{"compound": "La3Fe2AlO9", "space_group": "Cmmm", "method": "PET-OMat-S (machine-learned potential)", "volume of the conventional unit cell (30 atoms) [Å³]": 355.8}
{"compound": "Hf2MoN3", "space_group": "P-3m1", "method": "PET-OMAD-S (machine-learned potential)", "unit-cell volume (Z = 1) [Å³]": 65.41}
{"compound": "Ag2BeSSiTe3", "space_group": "P1", "method": "r2SCAN meta-GGA", "unit cell volume [Å³]": 204.8, "number of formula units Z": 1}
{"compound": "C2Ge2HfSi3", "space_group": "P3m1", "method": "PET-OMAD-S (machine-learned potential)", "volume of the unit cell [Å³]": 116.7, "number of formula units Z": 1}
{"compound": "TmVO4 (thulium vanadate)", "space_group": "I41/amd", "method": "GGA-PBEsol", "cell volume V [Å³]": 304.1, "number of formula units Z": 4}
{"compound": "Cd3BeS3Te", "space_group": "R3m", "method": "LC-ωPBE", "unit-cell volume (hexagonal axes, Z = 3) [Å³]": 563.3}
{"compound": "AlN7Sc4Y2", "space_group": "C2/m", "method": "GGA-PBE", "unit-cell volume (28 atoms) [Å³]": 339.3, "volume per atom [Å³]": 12.12}
{"compound": "Cd3Mg2S4Se", "space_group": "R3m", "method": "SG4", "cell volume (hexagonal axes) [Å³]": 734.6, "number of formula units Z": 3}
{"compound": "NaTaF6 (sodium hexafluorotantalate)", "space_group": "Fm-3m", "method": "PET-OMat-S+D3(BJ) (machine-learned potential)", "unit cell volume (32 atoms) [Å³]": 594.7, "volume per atom [Å³]": 18.58}
{"compound": "CoCu4Pd5", "space_group": "P4/mmm", "method": "r2SCAN meta-GGA", "volume of the unit cell (Z = 1) [Å³]": 132.7}
{"compound": "ScNi2Si2", "space_group": "I4/mmm", "method": "optPBE-vdW", "volume of the unit cell [Å³]": 141.4, "number of formula units Z": 2}
{"compound": "C2O4P4Se3", "space_group": "C2/c", "method": "r2SCAN+D4", "unit cell volume [Å³]": 1017, "number of formula units Z": 4}